Simulation summary

Fe4Ga (space group I4/m) / DFT (r2SCAN) (remark: has imaginary modes) / most imaginary phonon frequency -58 cm-1 / highest phonon frequency 309 cm-1
BaSrCoWO6 (space group R3m) / r2SCAN+U (remark: has imaginary modes) / most imaginary phonon frequency -59 cm-1 / highest phonon frequency 838 cm-1
wolframite-type MgMoO4 (space group P2/c) / DFT (r2SCAN) (remark: has imaginary modes) / most imaginary phonon frequency -18 cm-1 / highest phonon frequency 929 cm-1 / highest longitudinal phonon frequency at gamma 923 cm-1
BaSr2MoN4 (space group No. 31) / DFT (r2SCAN) (remark: has imaginary modes) / most imaginary phonon frequency -36 cm-1 / highest phonon frequency 854 cm-1 / highest longitudinal phonon frequency at gamma 849 cm-1
barium hexafluoronickelate(IV) (BaNiF6) (space group No. 166) / r2SCAN+U (remark: has imaginary modes) / most imaginary phonon frequency -44 cm-1 / highest phonon frequency 689 cm-1 / highest longitudinal phonon frequency at gamma 687 cm-1
orthorhombic La2CoO4 / r2SCAN+U (remark: has imaginary modes) / most imaginary phonon frequency -35 cm-1 / highest phonon frequency 686 cm-1
Sr2YMoO6 (space group No. 12) / r2SCAN+U (remark: has imaginary modes) / most imaginary phonon frequency -57 cm-1 / highest phonon frequency 790 cm-1
La3Cu2CoO9 (space group P-3m1) / r2SCAN+U (remark: has imaginary modes) / most imaginary phonon frequency -172 cm-1